DFT results

When AlB2PAs2 (Imm2) is calculated with DFT (r2SCAN), the volume per atom is 16 Å^3/atom.

When ZrMnCoPb (F-43m) is calculated with PET-OMat-S (machine-learned potential) (remark: not the ground state), the volume per atom is 16 Å^3/atom.

When SmSb₂O₄Br (P4/mmm) is calculated with DFT-PBEsol, the volume per atom is 16 Å^3/atom.

When Tl₅VO₅ (P1) (no spin) is calculated with r2SCAN+rVV10, the volume per atom is 20 Å^3/atom.